Computed values

Compound, Space group, Theory, Remark, Result
rhombohedral SrZn2In, R3m, PET-OMat-S (machine-learned potential), -, cell volume V (hexagonal axes) 310.8 Å³; number of atoms in the cell 12
orthorhombic Mo17TcS36, Amm2, r²SCAN+rVV10, -, volume of the conventional unit cell (Z = 2) 1952 Å³
MgCoSn2, Cmcm, GGA-PBEsol, -, conventional cell volume 301.0 Å³; number of atoms in the cell 16
monoclinic ThPt15In2Sn2, P2/m, r²SCAN, -, cell volume 335.4 Å³; number of formula units Z 1
Be3MoN4, Pmn21, r²SCAN, -, unit cell volume 141.3 Å³; number of formula units Z 2; volume per atom 8.830 Å³
W2GaC, P63/mmc, revTPSS, -, cell volume (8 atoms) 103.7 Å³
rhombohedral YOsH6, R-3m, r²SCAN, -, cell volume (hexagonal axes) 204.8 Å³; number of atoms in the cell 24
monoclinic Ba2AuI5, C2/m, HSE06, -, unit cell volume 810.6 Å³; number of atoms in the cell 16; volume per atom 50.66 Å³
hexagonal SrPd2In, P6_3/mmc, r²SCAN+rVV10, -, unit-cell volume 185.8 Å³; number of atoms in the cell 8
orthorhombic GaAl3As4, Pmm2, r²SCAN+D4, -, unit cell volume (8 atoms) 181.0 Å³
orthorhombic Ga3AlAs4, Amm2, GGA-PBE, -, unit cell volume 382.1 Å³; number of formula units Z 2
rhombohedral Pt3Pd5, R-3m, HISS, -, "volume of the conventional unit cell (hexagonal axes, Z = 3) 355.9 Å³"
KRh2GeO6, P21/m, r²SCAN, -, unit cell volume (Z = 2) 292.0 Å³; volume per atom 14.60 Å³
Pt2AgZn, Pmmm, PET-MAD-S 1.6 (machine-learned potential), -, conventional cell volume 61.42 Å³; number of formula units Z 1
rhombohedral CsRbO6Br2, R3m, MACE-MPA-0 (machine-learned potential), doubtful: it relaxed to a cell whose proportions differ from the given one's by over 8%, volume of the conventional unit cell (hexagonal axes) 642.5 Å³; number of atoms in the cell 30
Sc6GaN7, I4/mmm, PET-OMAD-S (machine-learned potential), -, unit cell volume (28 atoms) 306.2 Å³; volume per atom 10.93 Å³
tetragonal V2CuGa, P4/mmm, rMS-RPBEl, -, cell volume V 52.34 Å³; number of formula units Z 1
tetragonal La2InTe, P4/mmm, r²SCAN, -, unit cell volume 140.1 Å³; number of formula units Z 1; volume per atom 35.03 Å³
rhombohedral Mg4ScNb3N8, R-3m, r²SCAN, -, "cell volume V (hexagonal axes, 48 atoms) 505.9 Å³"
orthorhombic chromium(II) oxide, Cccm, r²SCAN+U, -, cell volume 94.00 Å³; number of atoms in the cell 8; volume per atom 11.75 Å³
hexagonal K10N3I, P-6m2, CHGNet 0.3.0+D3(BJ) (machine-learned potential), -, volume of the unit cell 490.3 Å³; number of formula units Z 1
ZrMo2N3, P-6m2, r²SCAN, -, volume of the conventional unit cell (12 atoms) 127.7 Å³; volume per atom 10.64 Å³
LuInB2O6, R-3, r²SCAN, -, "unit cell volume (hexagonal axes, Z = 3) 328.2 Å³"
orthorhombic Ta3NbO10, Amm2, PET-MAD-S 1.6 (machine-learned potential), -, conventional cell volume 481.5 Å³; number of formula units Z 2; volume per atom 17.20 Å³